Computed values

Formula, Method, Remark, Result, observed
"interface of β-In0.25Ga1.75O3 with β-Al0.25Ga1.75O3, (010) orientation, at the in-plane lattice constant of β-Ga2O3", a dielectric-dependent hybrid + spin-orbit coupling, this method failed a lab check: barrier for holes, E_v(first layer) - E_v(second layer) -0.065 eV, -
"interface of Al0.375Ga0.625N with Al0.5Ga0.5N, (0001) orientation, at the in-plane lattice constant of AlN", HSE06 + spin-orbit coupling, this method failed a lab check: barrier for holes, E_v(first layer) - E_v(second layer) 0.041 eV, -
"interface of In0.5Al0.5As0.3125P0.6875 with Ge, (110) orientation, at the in-plane lattice constant of MgS", HSE06 + spin-orbit coupling, -, E_v(first layer) - E_v(second layer) -1.034 eV; computed E_g(first layer) 1.868 eV; computed E_g(second layer) 0.713 eV, -
"interface of BaTiO3 with K0.5Ag0.5NbO3, (001) orientation, at the in-plane lattice constant of K0.5Ag0.5NbO3", a dielectric-dependent hybrid + spin-orbit coupling, -, E_v(first layer) - E_v(second layer) -0.049 eV; computed E_g(first layer) 3.199 eV; computed E_g(second layer) 2.731 eV, -
"interface of Al0.0625Ga0.9375N with Al0.75Ga0.25N, (0001) orientation, at the in-plane lattice constant of GaN", HSE06 + spin-orbit coupling, this method failed a lab check: barrier for holes, E_v(first layer) - E_v(second layer) 0.365 eV, -
KTa0.75Nb0.25O3/CaZrO3 on KTa0.75Nb0.25O3(001), a dielectric-dependent hybrid + spin-orbit coupling, -, E_v(first layer) - E_v(second layer) 0.293 eV; computed E_g(first layer) 3.450 eV; computed E_g(second layer) 6.177 eV, -
LaAlO3/SrTiO3 on LaAlO3(001), a dielectric-dependent hybrid + spin-orbit coupling, -, E_v(first layer) - E_v(second layer) -0.112 eV; computed E_g(first layer) 5.680 eV; computed E_g(second layer) 3.705 eV, the interface of SrTiO3 with LaAlO3: valence band offset 0.15 eV (LaAlO3's edge is the higher)
"interface of In0.0625Al0.9375As0.6875P0.3125 with Ge, (110) orientation, at the in-plane lattice constant of Ge", HSE06 + spin-orbit coupling, -, E_v(first layer) - E_v(second layer) -1.303 eV; computed E_g(first layer) 2.000 eV; computed E_g(second layer) 0.716 eV, -
"interface of KNbO3 with SrZr0.75Ti0.25O3, (001) orientation, at the in-plane lattice constant of PrScO3", a dielectric-dependent hybrid + spin-orbit coupling, -, E_v(first layer) - E_v(second layer) 0.333 eV; computed E_g(first layer) 2.821 eV; computed E_g(second layer) 4.737 eV, -
"interface of ZnTe with AlSb, (110) orientation, at the in-plane lattice constant of AlSb", HSE06 + spin-orbit coupling, -, E_v(first layer) - E_v(second layer) -0.376 eV; computed E_g(first layer) 1.84 eV; computed E_g(second layer) 1.54 eV, -
"interface of YScO3 with LaAl0.5Sc0.5O3, (001) orientation, at the in-plane lattice constant of YScO3", a dielectric-dependent hybrid + spin-orbit coupling, -, E_v(first layer) - E_v(second layer) 0.035 eV; computed E_g(first layer) 6.718 eV; computed E_g(second layer) 6.343 eV, -